Simulation summary

K3GaO3 in P63/m, No. 176 by HSE → magnetic moment per formula unit 0.00 μB
MnCo5 in Cmmm, No. 65 by GGA-PBEsol → magnetic moment 9.46 μB per formula unit
Ba2LaTaO6 in I4/m by HSE → total magnetic moment 0.00 μB/formula unit
Cs3Au3Bi2 in R-3m, No. 166 by r2SCAN+rVV10 → net magnetic moment 0.00 μB per formula unit
K2FeSe2O6 in R-3m, No. 166 by r²SCAN → magnetic moment per formula unit 0.00 μB
MgErNi4 in F-43m, No. 216 by PBEsol+SOC (remark: other calculations of this phase find no net moment) → magnetic moment 2.78 μB per formula unit
cerium nitride (CeN) in Fm-3m, No. 225 by r²SCAN (remark: the magnetic order is undecided) → total magnetic moment per formula unit 0.69 μB
PbPtF6 in R-3m, No. 166 by GGA-PBE → net moment per formula unit 0.00 μB
LaFeIn2 in Cmmm, No. 65 by GGA-PBEsol (remark: another spin order may be lower) → net moment 2.04 μB/formula unit
Au2Mn in I4/mmm by LDA → net magnetic moment 3.84 μB per formula unit
Mn4GaGe in Cmcm, No. 63 by LDA (remark: another spin order may be lower) → magnetic moment 12.68 μB per formula unit
Ca7UP2 in R-3m by r²SCAN → magnetic moment 0.00 μB per formula unit
Mn6AgNi in P4/mmm, No. 123 by r²SCAN (remark: doubtful; another spin order may be lower) → magnetic moment per formula unit 13.30 μB
FeIr in P4/mmm, No. 123 by r²SCAN → total magnetic moment 0.00 μB per formula unit
KNa3Pt4As4S8 in P1, No. 1 by rev-vdW-DF2 → net moment per formula unit 0.00 μB
Gd2CuO4 in I4/mmm by r²SCAN → magnetic moment per formula unit 0.00 μB
ZrFeCo4 in F-43m by r²SCAN → total magnetic moment 8.65 μB per formula unit
EuRu4B4 in P42/n, No. 86 by GGA-PBE → magnetic moment 5.98 μB/formula unit
CuNbO3 in C2/m, No. 12 by r2SCAN+U → net moment per formula unit 0.00 μB
CuFeInO4 in Cm, No. 8 by r2SCAN+U → total spin moment 0.00 μB per formula unit
MnFeIn4O8 in F-43m, No. 216 by GGA-PBE (remark: not the ground state) → magnetic moment 9.15 μB per formula unit
MgMnF6 in P312, No. 149 by HSE (remark: another spin order may be lower) → net magnetisation 3.00 μB per formula unit
Sm2RhCu in P21/m by r²SCAN (remark: 4f moments left out) → net magnetisation 0.00 μB per formula unit
Nb3Ni3Si2B in P-62m, No. 189 by GGA-PBE → net magnetic moment 0.00 μB per formula unit